Conduction electrons in spinel MgGa<sub>2</sub>O<sub>4</sub> (Fd-3m) was studied in HSE06 + spin-orbit coupling, where its thermopower S with 1e+18 carriers/cm³ at 900 K equals -486 uV/K, its thermopower S with 1e+19 carriers/cm³ at 900 K equals -291 uV/K and its thermopower S with 1e+20 carriers/cm³ at 900 K equals -119 uV/K.